First-principles data

Y6AuIn5 (Cmmm) was studied in DFT (r2SCAN), where its Im ε_inter at ħω = 0.5 eV equals 22, its Im ε_inter at ħω = 0.75 eV equals 25, its Im ε_inter at ħω = 1 eV equals 30, its Im ε_inter at ħω = 1.25 eV equals 35, its Im ε_inter at ħω = 1.5 eV equals 31 and its Im ε_inter at ħω = 2 eV equals 23.
Within DFT (r2SCAN), the Mg8In (301) surface (I4/mmm) is found to have a surface energy σ of 0.58 J/m².
NbIr3AlSi (I4/mmm) was studied in MACE-MPA-0 (machine-learned potential), where its atomic volume equals 14.2 Å³/atom.
Within DFT (r2SCAN), InAl2NAs2 (P3m1) is found to have an atomic volume of 20.1 Å³/atom.